Calculations on WOsLiO6 (P42nm, #102) with r2SCAN yield an energy above hull of 38 meV/atom, a cohesive energy of 5.70 eV/atom, a density of 8.10 g/cm³ and a formation energy with spin-orbit coupling of -1.840 eV/atom.

Calculations on amorphous 62.1SnO2·19.3Al2O3·18.6In2O3 with r2SCAN+rVV10 (remark: a learned potential made the glass) yield a harmonic heat capacity (500 K) of 0.501 J/(g K) and a harmonic heat capacity (600 K) of 0.519 J/(g K).

Calculations on In3Te3I (Pnma, #62) with r2SCAN+rVV10 yield a formation energy of -0.5 eV per atom.

Calculations on Sc6SbSe5 (C2/m, #12) with r2SCAN yield an electrons per atom (filled shells, Sc 3d) of 1.9, a band centre from the Fermi level (filled shells, Sc 3d) of -3.18 eV, an electrons per atom (filled shells, Sb 5s) of 1.6, a band centre from the Fermi level (filled shells, Sb 5s) of -10.36 eV, an electrons per atom (filled shells, Sb 5p) of 4.1 and a band centre from the Fermi level (filled shells, Sb 5p) of -3.16 eV.

Calculations on CuTe deposited on β-Ga2O3 (-201) with r2SCAN yield an interface energy of 1.27 J/m².

Calculations on PtMg3Y4 (P4/mmm, #123) with r2SCAN yield a states at Fermi level with spin-orbit coupling of 0.68 per eV per atom and a cohesive energy with spin-orbit coupling of 3.73 eV/atom.

With r2SCAN, we obtain for IrNi3Mg2 (R-3m, #166) a formation energy of -0.2 eV per atom.

With r2SCAN, we obtain for Ga7MgBa2 (P-4m2, #115) a resistivity times mean free path along worst axis of 63.0 ×10⁻¹⁶ Ω m².

Calculations on K2BiPuO6 (Fm-3m) with r2SCAN+U yield an energy above hull of 28 meV/atom and a density of 6.55 g/cm³.

Calculations on a F substitutional on S in Mg4Te3S (Pmn21, #31) with DD-RSH-CAM yield a transition level above valence band (+1/0) of 2.70 eV, a transition level below conduction band (+1/0) of 1.33 eV, a transition level above valence band (0/-1) of 2.79 eV and a transition level below conduction band (0/-1) of 1.24 eV.

Calculations on Li(NH3)2Br (C2/c) with r2SCAN+rVV10 yield an electron mass (at 5° from the normal to the bc plane) of 0.42 m_e, an electron mass (at 5° from c) of 0.48 m_e and an electron mass (along b) of 0.53 m_e.

Calculations on InGe2SbTe5 (P3m1, #156) with r2SCAN+rVV10 yield a bulk modulus of 33 GPa.

Calculations on AlHg2KS4 (I222, #23) with r2SCAN+rVV10 shifted to the HSE06 gap yield a refractive index at long wavelengths of 2.29, an electronic permittivity of 5.24, a refractive index at 589 nm of 2.42, a birefringence at long wavelengths of 0.365, a birefringence at 589 nm of 0.430 and an onset of direct absorption at 1 per μm of 3.11 eV.

Calculations on SnGaAg2Sr (Imm2, #44) with r2SCAN yield a plasma frequency of 4.61 eV, a rms Fermi velocity of 6.20 ×10⁵ m/s, a resistivity times mean free path of 16.6 ×10⁻¹⁶ Ω m², a lowest plasma frequency of 4.06 eV, a highest plasma frequency of 4.87 eV and a resistivity times mean free path along best axis of 16.2 ×10⁻¹⁶ Ω m².

Calculations on FeBa2TlO5 (Cmc21, #36) with r2SCAN+U yield an electron mass (along b) of 0.45 m_e, an electron mass (along a) of 0.45 m_e and an electron mass (along c) of 0.59 m_e.

Calculations on TaCuCa2O6 (P21/c, #14) with r2SCAN+U yield a largest atomic moment of 1.02 μB, a magnetisation of 0.00 T and a lead of parallel spins over the best other order of -40 meV per magnetic atom.

Calculations on PaAg2Tl3Se6 (C2/m, #12) with r2SCAN+rVV10 yield a colour CIELAB (L*) of 64, a colour CIELAB (a*) of 6, a colour CIELAB (b*) of 3 and a colour CIELAB (C*) of 6.

Calculations on HfCe2Na3S6 (C2/m, #12) with r2SCAN yield a theoretical band gap with spin-orbit coupling of 0.00 eV.

With HSE06, we obtain for ZnMg3Se2Te2 (R3m, #160) (remark: without LO-TO splitting) a highest zone-center phonon frequency of 316 cm⁻¹.

With r2SCAN with HSE06 band edges, we obtain for a Cu interstitial defect in hexagonal-diamond Ge (P63/mmc, #194) a transition level above valence band (+1/0) of 0.38 eV and a transition level below conduction band (+1/0) of 0.01 eV. In experiments on Ge (Fd-3m), the defect level above the valence band is 0.23 eV (single crystal, for Cu, interstitial, deep donor, DLTS).

Calculations on Y4Cu4Se3STe4 (Pm) with SG4 (remark: doubtful) yield a mean electron effective mass of 0.66 electron masses.

Calculations on PtHfS4 (P-3m1, #164) with PBEsol (remark: doubtful: it includes the strain energy of another functional's geometry) yield a formation energy of -1.1 eV per atom.

With HSE06, we obtain for V2Si2O7 (P-1, #2) a net magnetic moment of 0.0 μB per atom.

With r2SCAN, we obtain for pyrochlore Pt2Nd2O7 a formation energy of -2.1 eV per atom.